(211) In3BiTe2 surface (No. 139)
functional: r²SCAN
work function: 4.41 eV

(100) WTa8 surface (No. 139), 9.8 Å thin film
functional: GGA-PBEsol
work function: 3.90 eV

Bi2CuPd5 (No. 51)
functional: r²SCAN
nearest neighbours (Pd–Bi): 2.83 Å
nearest neighbours (Pd–Cu): 2.84 Å
nearest neighbours (Pd–Pd): 2.86 Å

SnPd4Sb (No. 62)
functional: r²SCAN
resistivity times mean free path along worst axis: 19.3 ×10⁻¹⁶ Ω m²

MgMnGe (P4/nmm)
functional: GGA-PBEsol
current weighted mean free path at 300 K: 3.4 nm
size of the currents spin polarisation: 0.0 %

mullite-type Al4Bi2O9
functional: r²SCAN
depth of the self-trapped electron's level: 1.18 eV
electron self-trapping energy: 0.15 eV

Al5NiTi (No. 123)
functional: PBEsol+DMFT
largest lasting moment of a d shell in the paramagnet: 0.189 μB
largest instantaneous moment of a d shell: 1.663 μB
mass enhancement of the quasiparticles: 1.114

I41/amd YSi2(101) on I41/a HfGeO4(103)
functional: r2SCAN+rVV10
shortest distance across: 1.65 Å
interface dipole: -1.23 eV

InZnZrHf (No. 139), P = 15 GPa
functional: r²SCAN
lattice constant a: 4.165 Å
lattice constant c: 16.34 Å
density: 10.54 g/cm³
mean distance to the nearest neighbour: 2.823 Å

Ag3Ba4Li (No. 25)
functional: r2SCAN+rVV10
bulk modulus: 20 GPa

Ca3Mn2O7 (Cmc21), (100) surface, ending in O over Ca
functional: r2SCAN+U
moment within spheres of topmost atoms (Mn): 2.53 μB

SnAg2Cl6 (No. 148)
functional: HSE
calculated band gap: 3.23 eV

Ru2MoNb5 (No. 139)
functional: r²SCAN
permittivity at 633 nm (ε1): -8.1
permittivity at 633 nm (ε2): 43

Ca0.625Cr0.375O (No. 225), random-alloy phase
functional: r²SCAN
remark: The cell didn't keep the structure that is given, since it was strained by 5%, so its values are those of a distorted form
volume: 12.6 Å³ per atom

Sc2SrS4 (No. 63)
functional: r²SCAN
bulk over shear modulus: 1.79
longitudinal sound speed: 6.25 km/s
transverse sound speed: 3.54 km/s
mean sound speed: 3.93 km/s
Debye temperature: 420 K
minimum lattice thermal conductivity: 0.95 W/(m K)

ZnCrO5P (No. 15)
functional: r2SCAN+U shifted to the HSE06 gap
onset of direct absorption at 1 per μm: 4.48 eV
calculated onset above band gap: 0.25 eV
onset of direct absorption at 10 per μm: 5.83 eV
direct absorption at 589 nm: 0.00 per μm
efficiency of an ideal solar cell 0.5 μm thick by direct absorption: 0.0 %

La4Te3 (I-43d)
functional: r2SCAN+rVV10
interband ε2 (3 eV): 3.8
interband ε2 (5 eV): 9.6

CdLiPO4 (No. 33)
functional: r²SCAN
calculated band gap: 4.07 eV

AgBGeO4 (No. 82), neutral B vacancy (VB), 28-atom supercell, elemental reference states
functional: GGA-PBEsol
formation energy: 7.07 eV

rhombohedral bismuth triiodide (No. 148)
functional: r2SCAN + SOC
undoped conductivity over relaxation time (a, 900 K): 0.0013 ×10¹⁸ per Ω m s
undoped conductivity over relaxation time (c, 900 K): 0.00049 ×10¹⁸ per Ω m s

ordered CdTe0.25Se0.75 (No. 215), H in an interstitial position (H_i)
functional: r2SCAN+rVV10 with HSE06 band edges
transition level above valence band (+1/-1): 1.25 eV
transition level below conduction band (+1/-1): 0.15 eV

Ta2PdTe6 (No. 12), 2D sheet, 1 monolayer
functional: r2SCAN+rVV10
cleavage energy: 0.37 J/m²

UHg3F6 (No. 162)
functional: r2SCAN+rVV10
absorption of a small sphere in water (400 to 700 nm): 76 μm²/μm³
absorption of a small sphere in water (700 to 1350 nm): 1.3 μm²/μm³

RuNiTa2 (No. 63)
functional: r²SCAN
remark: the magnetic order is undecided
magnetic moment: 0.06 μB per atom

copper thiophosphate (No. 121), electrons in the conduction band
functional: r2SCAN + SOC
remark: The undoped crystal's own electrons and holes change the coefficient by 10 μV/K or more up to 10¹⁸ per cm³ at 900 K, and the second set's often at heavier doping and lower temperature too. Those values hang on the gap, and on giving electrons and holes the same relaxation time. r2SCAN usually makes a gap too narrow. HSE06 gives these bands a gap of 2.11 eV
highest power factor over relaxation time (300 K): 7.3 ×10¹⁰ W/(m K² s)
highest power factor over relaxation time (600 K): 29 ×10¹⁰ W/(m K² s)
highest power factor over relaxation time (900 K): 50 ×10¹⁰ W/(m K² s)

CuBC4N4 (P-43m), (110) surface
functional: HSE06, as a correction to r2SCAN+rVV10
surface ionisation energy by HSE06: 8.23 eV
surface electron affinity by HSE06: 3.39 eV

orthorhombic dicalcium stannide, Sb substituting for Sn (SbSn)
functional: HSE
remark: further charges may be stable
transition level above valence band (+1/0): 0.39 eV
transition level below conduction band (+1/0): 0.00 eV

SrBaSeF2 (No. 99)
functional: r2SCAN+rVV10
hole mass (in the ab plane): 0.86 m_e

ordered CaCdSi0.75Ge0.25 (No. 107)
functional: HSE
volume: 23.6 Å³ per atom

MgCo2SbO6 (R3)
functional: r2SCAN+U shifted to the HSE06 gap
refractive index at 589 nm (across c): 2.16
refractive index at 589 nm (along c): 2.09

(110) In2TeSe4 surface (No. 87), terminated by half a plane of Te over Se, from the bulk band edges
functional: HSE
surface ionization energy: 5.96 eV

glassy Si0.72Ca0.17Mg0.11O0.54N0.78
functional: r2SCAN+rVV10
remark: a learned potential made the glass; this method failed its lab check; its conductivities tend to be low
Allen-Feldman thermal conductivity (100 K): 0.463 W/(m K)
Allen-Feldman thermal conductivity (150 K): 0.696 W/(m K)
Allen-Feldman thermal conductivity (200 K): 0.864 W/(m K)
Allen-Feldman thermal conductivity (250 K): 0.986 W/(m K)
Allen-Feldman thermal conductivity (400 K): 1.20 W/(m K)
Allen-Feldman thermal conductivity (500 K): 1.27 W/(m K)